First-principles data

H₃S₂ (P1) | r2SCAN+rVV10 | hole mass along an axis tilted 9° from [111]: 3.0 m0 | hole mass along an axis tilted 23° from [1−10]: 3.6 m0 | hole mass along an axis tilted 11° from [11−1]: 6.7 m0
RbZnAlAs₂ (Cmme) | r2SCAN+rVV10 | a-axis hole effective mass: 0.39 m0 | effective mass of holes in the c direction: 1.5 m0
RbScGa₂Cl₆ (R3) | r2SCAN+rVV10 | effective hole mass parallel to the ab plane: 1.2 m0 | effective mass of holes in the c direction: 4.7 m0
strontium tetrafluoroborate (Sr(BF₄)₂) (P-3m1) | r2SCAN+rVV10 | effective hole mass parallel to the ab plane: 10 m0 | effective mass of holes in the c direction: 11 m0
MnV₃(PO₄)₆ (P1) | r2SCAN+U | hole effective mass m_h* at 2° from [010]: 19 m0
CuHg₂GaS₄ (I-4) | r2SCAN meta-GGA | effective hole mass parallel to the ab plane: 0.97 m0 | effective mass of holes in the c direction: 0.90 m0
Sr₄LaFe₄CrO₁₅ (Cm) | r2SCAN+U | hole effective mass along the b axis: 2.0 m0
K2PuW3O12 (R-3m) | r2SCAN meta-GGA | effective hole mass parallel to the ab plane: 7.4 m0 | effective mass of holes in the c direction: 1.7 m0